First-principles data

C10H15Cl2CrO (space group P-1)
functional: r2SCAN+rVV10 shifted to the HSE06 gap
long-wavelength refractive index: 1.80
ε_∞: 3.22
n at 589 nm: 1.85
long-wavelength birefringence: 0.066
optical birefringence at 589 nm: 0.093
threshold energy for direct absorption of 1 per micrometer: 2.69 eV

amorphous Si2N2O, Tl on Si's site, mean over sites
functional: r2SCAN
remark: the same calculation in HSE06 failed its lab check in oxides; a learned potential made the glass
ε(0/-) − E_v: 0.36 eV
ε(-/2-) − E_v: 2.70 eV